First-principles data

Calculations on La2RuIr3Si4 (space group P-4m2) with r2SCAN meta-GGA yield a shear modulus of 103 GPa, a modulus of elasticity in tension of 252 GPa, a ν of 0.22, a crystallographic density Dx of 10 g cm⁻³, a hydrostatic bulk modulus of 144 GPa and a universal anisotropy index (5G_V/GR + KV/KR − 6) of 0.37.

Calculations on Al2GaTlS5 (space group Pna2_1) with r2SCAN meta-GGA yield a calculated electronic band gap of 3.06 eV.